Calculated properties

CrUBr6 [C2/m] by r2SCAN+U+rVV10 => ρ 5.06 g/cm³, E_form (SOC) -1.335 eV/atom
ErAgUS4 [Imma] by r2SCAN+rVV10 => U spin moment magnitude (with SOC, without 4f moments) 1.89 μ_B, total spin moment without the 4f contribution (with SOC) 1.92 μB per formula unit
Zr2Fe2Al [Immm], ε_[100] = +1.5%, uniaxial by DFT (PBEsol) => lowest zone-center optical phonon frequency (negative if imaginary) 138.8 cm⁻¹
Ba8RhPt2Zn [P2/m] by DFT (r2SCAN) => ΔE_f -0.43 eV/atom